Calculated properties

compound, space group, system, experimental value, functional, remark, surface energy [J/m2]
Ca3Bi2O7, Cmc21, "(110) surface, ending in O over Ca (out of CaO) and O", -, r²SCAN, -, 0.8
RePt2, Immm, (001) surface, -, r²SCAN, -, 2.3
Pd4Pt5Bi, #139, (116) facet, -, r2SCAN+rVV10, -, 1.8
β-B2O3, -, (110) facet, B2O3 (phase not stated): mean surface energy = 0.096 J/m² (solid), r²SCAN, -, 0.6
YSc2In2N5, I4/mmm, "(110) surface, 9.3 Å film", -, GGA-PBEsol, -, 1.0
Rh5In6, #71, "(001) facet, 6.8 Å thick film", -, GGA-PBEsol, -, 1.2
Zr6CuO, #2, "(1-12) facet, top layer Zr, then Zr4CuO", -, r²SCAN, -, 1.6
Ta4BeB3, #25, (001) facet, -, r²SCAN, -, 3.3
Au3AgZn4, #166, "(11-20) facet, 4.4 Å thick film", -, GGA-PBEsol, -, 0.9
Ba3Ge2Se2, #38, (100) facet, -, r2SCAN+rVV10, -, 0.4
Ca4Sb2Te, #122, (100) facet, -, r²SCAN, -, 0.6
GeAs, Pbam, (120) surface, -, r²SCAN, perhaps lowered by a distortion, 0.6